When AuCu3-type ScGa₃ is calculated with PBEsol, the unit cell volume (Z = 1) is 66.52 Å³. When cubic perovskite lanthanum aluminum oxide is calculated with PBE, the unit cell volume (Z = 1) is 55.34 Å³. We ran r2SCAN on Cu₆Ru₆Nb₃Ir (P3m1) and found that its unit cell volume (Z = 1) is 221.1 Å³ and its volume per atom is 13.82 Å³. We ran r2SCAN on BaYTe2F (P4/mmm) and found that its unit cell volume (Z = 1) is 159.4 Å³ and its volume per atom is 31.87 Å³. We ran r2SCAN+D3(BJ)-ATM on C18H10I2O2S2 (P21/c) and found that its unit cell volume is 881.9 Å³ and its number of formula units Z is 2. We ran rVV10 on PbHgS₂ (Amm2) and found that its unit cell volume (8 atoms) is 205.8 Å³. When Ta₄NbV₃Fe₄ (P2/m) is calculated with r2SCAN, the unit cell volume is 169.2 Å³ and the number of atoms in the cell is 12. We ran PET-OMAD-S (machine-learned potential) on lithia (Li₂O) (P4₂/mnm) and found that its unit cell volume is 56.03 Å³ and its number of atoms in the cell is 6. We ran PET-MAD-S 1.6 (machine-learned potential) on rutile WO2 (P42/mnm) and found that its unit cell volume (Z = 2) is 65.97 Å³. When SiSn (Fmmm) is calculated with rSCAN, the unit cell volume is 454.7 Å³ and the number of formula units Z is 8. When Zr₅C₄N (Immm) is calculated with PET-OMat-S (machine-learned potential), the unit cell volume (20 atoms) is 257.7 Å³. When SrRuIrSe6 (P312) is calculated with PET-OMat-S (machine-learned potential), the unit cell volume is 215.2 Å³ and the number of atoms in the cell is 9. We ran r2SCAN on RbCuC2 (P4/mmm) and found that its unit cell volume is 99.48 Å³ and its number of formula units Z is 1. We ran r2SCAN on Th2Zr2N3 (C2/m) and found that its unit cell volume is 239.7 Å³, its number of formula units Z is 2 and its volume per atom is 17.12 Å³. We ran PBEsol on CuIn₃ (R3̄m) and found that its unit cell volume (hexagonal axes, Z = 3) is 258.5 Å³. When Ni₃ZnO₇ (R3̄) is calculated with PET-MAD-S 1.6 (machine-learned potential), the unit cell volume (hexagonal axes, Z = 6) is 661.8 Å³ and the volume per atom is 10.03 Å³. We ran PBE on antifluorite Rb2Se (Fm-3m) and found that its unit cell volume is 535.0 Å³ and its number of formula units Z is 4. We ran r2SCAN on delafossite YCuO₂ (R3̄m) and found that its unit cell volume (hexagonal axes, 12 atoms) is 184.2 Å³. We ran rev-vdW-DF2 on Cu₂CrSe₄ (P4̄2m) and found that its unit cell volume (Z = 1) is 156.5 Å³. When K3AgW2O8 (C2/c) is calculated with r2SCAN, the unit cell volume (Z = 4) is 961.5 Å³. We ran r2SCAN on Sr₂TiGaN (P4/mmm) and found that its unit cell volume is 118.3 Å³, its number of atoms in the cell is 5 and its volume per atom is 23.65 Å³. When FeRu7 (Fm-3m) is calculated with MACE-MPA-0 (machine-learned potential), the unit cell volume (32 atoms) is 439.8 Å³ and the volume per atom is 13.74 Å³. When ordered Hg₀.₅Zn₀.₅Se (Pmc2₁) is calculated with LDA, the unit cell volume (8 atoms) is 196.1 Å³. We ran r2SCAN+rVV10 on YAgS2 (P-3m1) and found that its unit cell volume (Z = 1) is 84.92 Å³.